According to r2SCAN+U, BaFe₂O₈Si₂ [P3̄] has a cell volume (13 atoms) of 203.1 Å³ and a volume per atom of 15.62 Å³.
According to DFT (PBE), Cu2V2O7 [C2/m] has a cell volume of 343.6 Å³ and a number of formula units Z of 2.
At the SevenNet-l3i5 (machine-learned potential) level, MnFe2Co8Ni [Cmm2] shows a cell volume of 271.8 Å³ and a number of formula units Z of 2.
At the DFT (r2SCAN) level, Al₂Ni₂Zn [P3̄m1] shows a cell volume (Z = 1) of 67.55 Å³.
According to DFT (r2SCAN), AlFeRuV [P4/nmm] has a cell volume of 103.8 Å³ and a number of atoms in the cell of 8.
At the DFT (r2SCAN) level, As₂Cd₂HRb [I4mm] shows a cell volume (12 atoms) of 301.4 Å³ and a volume per atom of 25.12 Å³.
According to DFT (r2SCAN), RuSb₃Zr₅ [P6₃/mcm] has a cell volume (Z = 2) of 384.3 Å³.
At the r2SCAN+D3(BJ)-ATM level, As₂BaMg₂O₈ [R3̄] shows a cell volume (hexagonal axes, 39 atoms) of 499.7 Å³.
At the DFT (r2SCAN) level, IrNiO₆Pb₂ [C2/m] shows a cell volume of 245.4 Å³ and a number of atoms in the cell of 20.
According to PET-MAD-S 1.6 (machine-learned potential), Hg₂SSe₄TeZn₄ [Cm] has a cell volume of 606.5 Å³ and a number of atoms in the cell of 24.
According to DFT (PBE), AsTa [I4₁md] has a cell volume of 140.9 Å³, a number of atoms in the cell of 8 and a volume per atom of 17.61 Å³.
At the r2SCAN+rVV10 level, BaCdZnAs2 [Cmme] shows a cell volume (Z = 4) of 488.2 Å³.
According to r2SCAN+D3(BJ), As₃F₄O₄P [P1] has a cell volume of 193.4 Å³, a number of formula units Z of 1 and a volume per atom of 16.12 Å³.
At the r2SCAN+rVV10 level, Zn2AsCl [P41212] shows a cell volume (Z = 4) of 398.6 Å³ and a volume per atom of 24.91 Å³.
At the r2SCAN+rVV10 level, HfSeTe [P-3m1] shows a cell volume of 167.1 Å³ and a number of formula units Z of 2.
At the DFT (r2SCAN) level, ordered Rb₀.₅Na₀.₅AgSe [P3̄m1] shows a cell volume (6 atoms) of 153.4 Å³.
According to DFT (PBEsol), Cu₂GeHgSe₃Te [Amm2] has a cell volume of 770.1 Å³ and a number of atoms in the cell of 32.
At the r2SCAN+rVV10 level, langasite-type Ba₃O₁₄P₂TeZn₃ shows a cell volume (Z = 1) of 325.2 Å³ and a volume per atom of 14.14 Å³.
At the DFT (PBE) level, Se₂Zr [P2₁/c] shows a cell volume (12 atoms) of 289.1 Å³ and a volume per atom of 24.09 Å³.
At the DFT (r2SCAN) level, O₉Y₂Zr₃ [P1] shows a cell volume (28 atoms) of 350.6 Å³.
According to DFT (r2SCAN), La2MgAu3Zn4 [P-4m2] has a cell volume (10 atoms) of 209.0 Å³.
At the DFT (r2SCAN) level, CuK₂Sb [Cmcm] shows a cell volume (16 atoms) of 519.9 Å³.
According to DFT (r2SCAN), AuLaZn₃ [I4mm] has a cell volume (10 atoms) of 200.7 Å³.
According to DFT (PBEsol), Cu₃Mo₃O₁₂WY [R3̄] has a cell volume (hexagonal axes) of 635.5 Å³ and a number of formula units Z of 3.